First-principles data

Calculations on monoclinic Cd8SeSTe6 [Cm] with DFT (PBE) yield a volume of the unit cell of 1072 Å³, a number of formula units Z of 2 and a volume per atom of 33.51 Å³.
With r2SCAN meta-GGA, we obtain for tetragonal SmCd3 [I4/mmm] a volume of the unit cell (16 atoms) of 384.3 Å³.
With r2SCAN meta-GGA, we obtain for tetragonal BeFeSi [I4mm] a volume of the unit cell (6 atoms) of 57.25 Å³.
With r2SCAN+rVV10, we obtain for triclinic Sr4SnSi2GeO12 [P1] a volume of the unit cell of 295.6 Å³ and a number of formula units Z of 1.